Ag₃Al₂O₄ (R-3m, rhombohedral) was studied in DFT-r2SCAN, where its net moment equals 0.00 μB per formula unit.

Zr₅Co₂Bi₂ (Cmce, orthorhombic) was studied in DFT-r2SCAN, where its total magnetic moment equals 0.00 μB per formula unit.

Eu₂RhH₄ (I4/mmm, tetragonal) was studied in DFT-r2SCAN, where its total spin moment equals 13.81 μB/formula unit.

Cs2CrVF10 (Pmc21) was studied in PBE+U, where its net magnetic moment equals 0.00 μB per formula unit.

Within DFT-r2SCAN, CsPaN2 (I-42d) is found to have a total spin moment of 0.00 μB/formula unit.

Within DFT-r2SCAN, Mn₂Au₃Si (P2₁/m, monoclinic) is found to have a magnetic moment per formula unit of 0.00 μB.

Within r2SCAN+rVV10, LiGaAs₄ (F222, orthorhombic) is found to have a magnetic moment per formula unit of 0.00 μB.

VMnAl₂ (P4/mmm, tetragonal) was studied in DFT-HSE06 (remark: another spin order may be lower), where its total spin moment per formula unit equals 3.70 μB.

Within WC, MnFePtNi₉ (P4mm, tetragonal) (remark: another spin order may be lower) is found to have a magnetic moment per formula unit of 11.97 μB.

Within DFT-r2SCAN, MgY₂CrO₆ (P2₁/c, monoclinic) is found to have a net moment per formula unit of 2.0 μB.

Tl3AlF6 (R-3) was studied in DFT-r2SCAN, where its net magnetic moment equals 0.00 μB/formula unit.

Cu₂HgSnSeS₃ (Cm, monoclinic) was studied in optB86b-vdW, where its total spin moment equals 0.00 μB/formula unit.

Within DFT-r2SCAN, Y₆Ni₂S (P2₁/c, monoclinic) is found to have a magnetic moment per formula unit of 1.30 μB.

SrFePbBi (I4/mmm) was studied in DFT-r2SCAN, where its magnetic moment equals 0.00 μB per formula unit.

Within DFT-r2SCAN, AuInSe₂ (I-42m, tetragonal) is found to have a net magnetic moment of 0.00 μB per formula unit.

Ca9Y3Co4O24 (P1) was studied in r2SCAN+U, where its net moment equals 9.00 μB/formula unit.

Rb₂SnP₂ (Ibam, orthorhombic) was studied in DFT-r2SCAN, where its total spin moment per formula unit equals 0.00 μB.

tribarium diantimonide (Ba₃Sb₂) (Cmcm, orthorhombic) was studied in DFT-r2SCAN, where its magnetic moment equals 0.00 μB/formula unit.

La2O(CN2)2 (C2/c) was studied in DFT-r2SCAN, where its total spin moment per formula unit equals 0.00 μB.

PdFe (P-6m2, hexagonal) was studied in DFT-PBEsol (remark: another spin order may be lower), where its total spin moment equals 3.14 μB per formula unit.

Ga₂SbSeBr (Cmc2₁, orthorhombic) was studied in HSE06+D3, where its magnetic moment equals 0.00 μB/formula unit.

Within DFT-r2SCAN, BeRh2S4 (Fd-3m) is found to have a net moment per formula unit of 0.00 μB.

Within rev-vdW-DF2, Heusler Rh₂MnSn (Fm-3m, cubic) (remark: in its own antiferromagnetic order) is found to have a total magnetic moment per formula unit of 0.00 μB.

Pd₃Ni₅ (P4/mmm, tetragonal) was studied in BEEF-vdW, where its net magnetic moment equals 4.47 μB/formula unit.

Within DFT-r2SCAN, Ni₂₇Au₁₄Ge₁₀ (P-3, trigonal) (remark: the magnetic order is undecided) is found to have a total spin moment of 1.65 μB per formula unit.

Within DFT-r2SCAN, Zr₂₈Ti₈In₈Pb₅SnC₂₀Bi₆Te (Cm, monoclinic) is found to have a net magnetic moment per formula unit of 0.00 μB.

Within DFT-r2SCAN, rock-salt MgS (Fm-3m) is found to have a net moment of 0.00 μB/formula unit.

RbTlIn₆Ga₄O₁₆ (P2/m, monoclinic) was studied in DFT-r2SCAN, where its magnetic moment equals 0.00 μB per formula unit.

SiCN (Pbcn) was studied in r2SCAN+rVV10, where its magnetic moment equals 0.00 μB per formula unit.

Within DFT-PBE, SrFeSO₂ (P4/mmm, tetragonal) (remark: another spin order may be lower) is found to have a net moment of 3.56 μB/formula unit.

half-Heusler AuMnSb was studied in DFT-PBEsol (remark: not the ground state), where its magnetic moment per formula unit equals 4.66 μB.

Within DFT-r2SCAN, CaY₃Co₂N₆ (Cm, monoclinic) is found to have a total magnetic moment per formula unit of 0.00 μB.